First-principles data

Zn2BiSb3 (P41) (temperature: 600, bands: hse06, carriers: electrons, doping: 19) was studied in strained cells' levels (r2SCAN, without spin-orbit coupling), where its deformation potential Ξ of the conduction band equals 1.4 eV.

orthorhombic C (carbon) (No. 71) was studied in strained cells' levels (r2SCAN, without spin-orbit coupling), where its deformation potential Ξ of the conduction band equals 1.8 eV.